First-principles data

When rhombohedral CaAl₂As₂ [R3̄m] is calculated with r²SCAN, the net magnetization is 0.0 Bohr magnetons per atom.
When VPtGa [P21/m] is calculated with r²SCAN, the net magnetization is 0.0 Bohr magnetons per atom.
When monoclinic Cs₂U₃Se₈ [C2/m] is calculated with r²SCAN+rVV10, the net magnetization is 0.2 Bohr magnetons per atom.
We ran r²SCAN on orthorhombic LaCuGaGe [Cmcm] and found that its net magnetization is 0.0 Bohr magnetons per atom.
We ran optB88-vdW on NiCr2O4 [Fd-3m] and found that its net magnetization is 0.6 Bohr magnetons per atom. When it is measured, the saturation moment per atom is 0.043 μB (spinel).
When GdPdGa [P-62m] is calculated with PBEsol, the net magnetization is 2.4 Bohr magnetons per atom.
When the (001) face of tetragonal ScFe₄Si₂ [P4₂/mnm] (film thickness 5.6 Å) is calculated with PBEsol, the net magnetization is 1.0 Bohr magnetons per atom.
When rhombohedral CsAmTe₂ [R3̄m] is calculated with r²SCAN+rVV10, the net magnetization is 1.5 Bohr magnetons per atom.
When tetragonal NbW₂GeSi₅ [I4mm] is calculated with r²SCAN, the net magnetization is 0.0 Bohr magnetons per atom.
When TlAmS2 [R-3m] is calculated with r²SCAN+rVV10, the net magnetization is 0.0 Bohr magnetons per atom.
We ran r²SCAN+rVV10 on orthorhombic Cs₂PbSn [Ibca] and found that its net magnetization is 0.0 Bohr magnetons per atom.
We ran r²SCAN+rVV10 on monoclinic MgInF₅ [C2/c] and found that its net magnetization is 0.0 Bohr magnetons per atom.